Computed values

r2SCAN+rVV10 gives Ga4Cd3NiCa2 (P-4m2, No. 115) a unit cell volume of 205.2 Å³ and a number of formula units Z of 1.
DFT (r2SCAN) predicts that ScGaIn2N4 (Pm, No. 6) has a unit cell volume (8 atoms) of 114.1 Å³.
DFT-PBEsol gives Ga5InN6 (P31m, No. 157) a unit cell volume (Z = 1) of 143.7 Å³ and a volume per atom of 11.97 Å³.
DFT-PBE predicts that CuAu-ordered Ga2AsSb (P-4m2, No. 115) has a unit cell volume of 107.3 Å³, a number of atoms in the cell of 4 and a volume per atom of 26.83 Å³.
PET-OMAD-S (machine-learned potential) gives ZnPt4Ir2La2 (C2/m, No. 12) a unit cell volume of 331.2 Å³ and a number of formula units Z of 2.
DFT (r2SCAN) predicts that Y4In3 (R-3) has a unit cell volume (hexagonal axes, Z = 6) of 1154 Å³.
DFT (r2SCAN) gives YAcNa2S4 (P2/m, No. 10) a unit cell volume of 200.8 Å³ and a number of atoms in the cell of 8.
PET-OMat-S (machine-learned potential) gives Y3Sc3FeSbP (Pm) a unit cell volume (9 atoms) of 205.0 Å³.